Computed values

When LaAg(SeO4)2 [P-1] is calculated with r2SCAN meta-GGA, the volume is 15 Å³ per atom.